Simulation summary

compound	space group	system	method	remark	result
SrIrPdGa2	I-4m2	-	PBEsol	-	enthalpy of formation -0.62 eV/atom
monoclinic zinc molybdate (ZnMoO4)	P2/c	-	r2SCAN	-	effective mass of holes at 19° to the c-axis 1.7 m_0; hole eff. mass (19° from bc-plane normal) 2.6 m_0; b-axis hole effective mass 4.1 m_0
monoclinic Tl3PuF7	Cm	-	r²SCAN+U	-	magnetic polarization J 0.21 T
rhombohedral BaMg2(AsO4)2	R-3	p-type carriers	HSE06+SOC	-	thermopower S with 1e+18 carriers/cm³ at 600 K 781 μV K⁻¹; thermopower S with 1e+19 carriers/cm³ at 600 K 583 μV K⁻¹; thermopower S with 1e+20 carriers/cm³ at 600 K 386 μV K⁻¹; thermopower S with 1e+21 carriers/cm³ at 600 K 198 μV K⁻¹
triclinic C19H18O3	P-1	-	r²SCAN+rVV10	-	theoretical Eg (direct) 3.28 eV
GeTiO4	Cc	-2% biaxial strain in the (100) plane	rigid-ion Morse (force field)	doubtful	softest optical mode frequency at q = 0 (negative if unstable) 21.41 cm^-1
rhombohedral Ta3P6TeO24	R3	-	r2SCAN	-	total spin magnetization with SOC 0.92 μB per formula unit
tetragonal Sr2Pd3CuAl4	P-4m2	-	r2SCAN	-	real dielectric function ε1(633 nm) -13; imaginary part of the dielectric constant at a wavelength of 633 nm 13
trigonal RhSi2O(PO4)3	P321	-	r2SCAN	-	largest electro-optic tensor element rij 0.11 pm/V; (n³r)_max 0.49 pm/V; max. EO figure of merit n³r/εr (εr parallel to the field) 0.10 pm/V
rhombohedral EuZr4(PO4)6	R-3	-	r2SCAN	-	formation energy relative to the convex hull 0.0 meV atom⁻¹; E_coh per atom 6.26 eV/atom; ρ_calc 3.49 g/cc
orthorhombic C3H20N4S10	Fmm2	-	HSE06+D3	-	average electron effective mass 0.98 m_0
monoclinic Cd2PdF8	C2/m	-	HSE06	-	theoretical Eg (direct) 4.10 eV; theoretical Eg^SOC 4.06 eV